SnTeO4 (Pnc2)
functional: DFT (r2SCAN)
largest purely electronic Pockels coefficient r_el: 1.07 pm/V

La3AsO6 (Cmc2_1)
functional: DFT (r2SCAN)
largest purely electronic Pockels coefficient r_el: 1.90 pm/V